Computed values

Within r2SCAN+rVV10, the (201) surface of stibnite Sb2S3 (space group Pnma) (ending in S over 2 Sb) is found to have an E<sub>CBM</sub> − E<sub>SS</sub> (lowest unoccupied surface state) of 0.15 eV and a directionally averaged tensile surface stress of 0.2 N/m.
KMgP (101) (space group P4/nmm) (K termination above Mg) was studied in r2SCAN, where its E<sub>CBM</sub> − E<sub>SS</sub> (lowest unoccupied surface state) equals 0.51 eV and its directionally averaged tensile surface stress equals 0.8 N/m.
The (010) surface of MgBeO2 (space group Pna21) (ending in O over MgBe) was studied in r2SCAN, where its E<sub>CBM</sub> − E<sub>SS</sub> (lowest unoccupied surface state) equals 0.63 eV and its directionally averaged tensile surface stress equals 0.2 N/m.